Calculated properties

r²SCAN predicts that Re₃Os₁₃ (space group Amm2) has a cell volume V (32 atoms) of 453.8 Å³ and a volume per atom of 14.18 Å³. PET-OMat-S (machine-learned potential) predicts that Ta₃TiV₂C₆ (space group P4mm) has a volume of the conventional unit cell (12 atoms) of 125.3 Å³. r²SCAN predicts that Li₁₅Gd₂Cu₃ (space group P4/mmm) has a cell volume of 402.8 Å³ and a number of formula units Z of 1. r²SCAN gives MnRu5 (space group P-62m) a unit cell volume (Z = 1) of 80.40 Å³.